Simulation summary

* rutile F2Mn: OFR2 bulk modulus 97 GPa; vs experiment: bulk modulus = 89.81 GPa (rutile, 298 K, adiabatic, Hill average from single-crystal elastic constants, ultrasonic pulse)
* NbAu5 in P2/m: MACE-MPA-0 (machine-learned potential) (remark: doubtful: it relaxed to a cell whose proportions differ from the given one's by over 8%) bulk modulus 144 GPa
* platinum tin selenide PtSnSe in Pca21, no. 29: DFT-r2SCAN bulk modulus 117 GPa
* fluorite-type Ga2Pt: DFT-r2SCAN bulk modulus 135 GPa
* dysprosium gallium oxide DyGaO3 in Pnma, no. 62: r2SCAN+U bulk modulus 205 GPa
* Ag2Mn3O14P4 in P-1, no. 2: r2SCAN+U bulk modulus 101 GPa
* Zr5MnSb2 in I4/mcm: DFT-r2SCAN bulk modulus 112 GPa
* FeIr3Zn2 in Cmmm: PET-OMat-S (machine-learned potential) bulk modulus 209 GPa
* aluminum sulfide Al5S6 in C2/m, no. 12: PET-OMat-S (machine-learned potential) bulk modulus 65 GPa
* PdIrTe4 in P2/m: r2SCAN+rVV10 bulk modulus 60 GPa
* Ba3Al2(HPO3)6 in R-3: DFT-r2SCAN bulk modulus 68 GPa
* intermetallic In8Pb3 in C2/m, no. 12: PET-OMAD-S (machine-learned potential) (remark: doubtful: it relaxed to a cell whose proportions differ from the given one's by over 8%) bulk modulus 41 GPa
* copper tantalum antimonide CuTa2Sb3 in P-4m2, no. 115: PET-OMAD-S (machine-learned potential) bulk modulus 136 GPa
* intermetallic Ti5GaAl2 in I4/mmm, no. 139: DFT-r2SCAN bulk modulus 121 GPa
* filled skutterudite Co4LaP12: DFT-r2SCAN bulk modulus 153 GPa
* YbPdIn in P-62m: DFT-r2SCAN bulk modulus 79 GPa
* K2H2P2O6·2H2O in P21/c, no. 14: DFT-r2SCAN bulk modulus 30 GPa
* C4HgK2N4 in Fd-3m, no. 227: DFT-PBE bulk modulus 15 GPa
* ZnAlF5·2H2O in Imma: DFT-r2SCAN bulk modulus 75 GPa
* Gd2MoO6 in C2/c: DFT-r2SCAN bulk modulus 119 GPa
* La2Rh4AuSb3 in P-4m2: DFT-r2SCAN bulk modulus 127 GPa
* O6RhTeY in P-31c, no. 163: DFT-r2SCAN bulk modulus 164 GPa
* alpha-AgS2Sb in C2/c, no. 15: DFT-r2SCAN bulk modulus 26 GPa
* potassium copper nickel fluoride KCuNiF6 in Pnma, no. 62: r2SCAN+U bulk modulus 33 GPa
* BeGe2MgP4 in I-4, no. 82: DFT-r2SCAN bulk modulus 81 GPa
* cadmium titanium nitride CdTiN2 in Pna21, no. 33: DFT-r2SCAN bulk modulus 150 GPa
* intermetallic ScNb2Zn6 in P6/mmm, no. 191: DFT-r2SCAN bulk modulus 125 GPa
* zirconium technetium nickel silicide Zr6Tc3Ni13Si7 in R3m, no. 160: DFT-r2SCAN bulk modulus 207 GPa
* cesium iridium sulfide Cs4IrS4 in C2/m, no. 12: DFT-PBEsol (remark: not the ground state) bulk modulus 17 GPa
* barium lanthanum gallium oxide BaLaGaO4 in P212121, no. 19: DFT-r2SCAN bulk modulus 107 GPa
* MnGaSi in P4/nmm: DFT-r2SCAN bulk modulus 121 GPa
* titanium germanide Ti5Ge3 in I4/mcm, no. 140: DFT-r2SCAN bulk modulus 133 GPa